{"formula": "Ca8Rh2Zn", "sg": "Cm, no. 8", "xc": "DFT (r2SCAN)", "mean Bader basin volume (Ca) [Å³]": 19.7, "mean Bader basin volume (Rh) [Å³]": 58.9, "mean Bader basin volume (Zn) [Å³]": 57.9}
{"formula": "SnSb4Se7", "sg": "P-3m1", "xc": "r2SCAN+rVV10", "mean Bader basin volume (Sn) [Å³]": 22.6, "mean Bader basin volume (Sb) [Å³]": 22.7, "mean Bader basin volume (Se) [Å³]": 30.3}
{"formula": "Y2ZnSi", "sg": "P21/m, no. 11", "xc": "DFT (r2SCAN)", "mean Bader basin volume (Y) [Å³]": 17.6, "mean Bader basin volume (Zn) [Å³]": 26.2, "mean Bader basin volume (Si) [Å³]": 30.1}
{"formula": "IrPtBi4", "sg": "P2/m", "xc": "r2SCAN+rVV10", "mean Bader basin volume (Ir) [Å³]": 23.2, "mean Bader basin volume (Pt) [Å³]": 23.7, "mean Bader basin volume (Bi) [Å³]": 27.1}
{"formula": "Sc6NiTe2", "sg": "P-62m, no. 189", "xc": "DFT (r2SCAN)", "mean Bader basin volume (Sc) [Å³]": 14.6, "mean Bader basin volume (Ni) [Å³]": 33.6, "mean Bader basin volume (Te) [Å³]": 36.9}
{"formula": "Ti2MnIr", "sg": "Fm-3m", "xc": "DFT (r2SCAN)", "mean Bader basin volume (Ti) [Å³]": 9.1, "mean Bader basin volume (Mn) [Å³]": 14.1, "mean Bader basin volume (Ir) [Å³]": 23.5}
{"formula": "MgAg6Sn2", "sg": "P42/mnm, no. 136", "xc": "DFT (r2SCAN)", "mean Bader basin volume (Mg) [Å³]": 6.4, "mean Bader basin volume (Ag) [Å³]": 19.5, "mean Bader basin volume (Sn) [Å³]": 23.4}
{"formula": "NiHfON", "sg": "P21/m, no. 11", "xc": "DFT (r2SCAN)", "mean Bader basin volume (Ni) [Å³]": 11.3, "mean Bader basin volume (Hf) [Å³]": 10.2, "mean Bader basin volume (O) [Å³]": 8.8, "mean Bader basin volume (N) [Å³]": 11.6}
{"formula": "ZrO2", "sg": "C2/m, no. 12", "xc": "DFT (r2SCAN)", "mean Bader basin volume (Zr) [Å³]": 10.5, "mean Bader basin volume (O) [Å³]": 17.1}
{"formula": "Pt4Zn5Ga2", "sg": "P2/m, no. 10", "xc": "DFT (r2SCAN)", "mean Bader basin volume (Pt) [Å³]": 20.5, "mean Bader basin volume (Zn) [Å³]": 13.0, "mean Bader basin volume (Ga) [Å³]": 14.8}
{"formula": "YSc2Cu4Si4", "sg": "Immm, no. 71", "xc": "DFT (r2SCAN)", "mean Bader basin volume (Y) [Å³]": 14.8, "mean Bader basin volume (Sc) [Å³]": 10.8, "mean Bader basin volume (Cu) [Å³]": 14.2, "mean Bader basin volume (Si) [Å³]": 19.2}
{"formula": "C7H14Cl2N6OS2", "sg": "P-1, no. 2", "xc": "r2SCAN+rVV10", "mean Bader basin volume (C) [Å³]": 8.3, "mean Bader basin volume (H) [Å³]": 3.9, "mean Bader basin volume (O) [Å³]": 15.7, "mean Bader basin volume (N) [Å³]": 15.3, "mean Bader basin volume (S) [Å³]": 24.3, "mean Bader basin volume (Cl) [Å³]": 32.7}